First-principles data

Ga3PTe3 (space group Cm), conduction electrons by r2SCAN with spin–orbit coupling (remark: The undoped crystal's own electrons and holes change the coefficient by 10 μV/K or more up to 10¹⁸ per cm³ at 300 K, up to 10¹⁹ at 600 K and up to 10²⁰ at 900 K, and the second set's often at heavier doping and lower temperature too. Those values hang on the gap, and on giving electrons and holes the same relaxation time. r2SCAN usually makes a gap too narrow. HSE06 gives these bands a gap of 0.38 eV) -> Seebeck coefficient at 900 K and a carrier concentration of 1e+18 cm⁻³ -90 μV K⁻¹, Seebeck coefficient at 900 K and a carrier concentration of 1e+19 cm⁻³ -107 μV K⁻¹, Seebeck coefficient at 900 K and a carrier concentration of 1e+20 cm⁻³ -166 μV K⁻¹, Seebeck coefficient at 900 K and a carrier concentration of 1e+21 cm⁻³ -79 μV K⁻¹